{"formula": "Ga2PbTe", "sg": "I-42d", "xc": "r2SCAN+rVV10", "G [GPa]": 22, "Young's modulus E [GPa]": 56}
{"formula": "SrSn2TeS2", "sg": "C2", "xc": "revTPSS", "calculated E_gap [eV]": 0.45}
{"formula": "RhSbTe", "sg": "P213", "xc": "strained cells' levels (r2SCAN, without spin-orbit coupling)", "conduction-band deformation potential [eV]": 2.3}
{"formula": "B-Ta2O5", "sg": "C2/c", "case": "uniaxial strain ∥ [100]: -4.5%, transverse dimensions constant", "xc": "MACE-MPA-0 (machine-learned potential)", "energy relative to the unstrained structure [meV/atom]": 22.98, "longitudinal stress in uniaxial tension (+) or compression (−) [GPa]": -13.41}